First-principles data

According to DFT (r2SCAN), PtRhGe in F-43m has a formation energy of -0.51 eV per atom.